Simulation summary

Within DFT-PBEsol, CMn3Sn [Cmcm] is found to have a cell volume of 245.1 Å³ and a number of atoms in the cell of 20.